When Ni12Si (321) (Im-3) is calculated with DFT (r2SCAN), the WF is 4.62 eV.
When Pt2Rh3O6 (0001) (P-3m1) is calculated with r²SCAN+D4, the WF is 7.10 eV.
When Zr2Si3 (111) (Pmmn) is calculated with DFT (r2SCAN), the WF is 4.07 eV.
When Nd2MnGa6 (311) (Fm-3m) is calculated with DFT (r2SCAN), the WF is 3.78 eV.
We ran hybrid DFT (HSE06) on Sc3Au2Ga4 (001) (C2/m) (7.3 Å thin film) and found that its WF is 4.25 eV.
When BiZr2O2 (101) (I4/mmm) (top layer Zr, then O) is calculated with DFT (r2SCAN), the WF is 2.42 eV.
We ran DFT (r2SCAN) on PrCuAl3 (001) (I4mm) (top layer Pr, then Al) and found that its WF is 2.87 eV.
When σ-Ta2Al (001) (P42/mnm) (top layer Ta6Al5, then 4 Ta) is calculated with DFT (r2SCAN), the WF is 4.42 eV.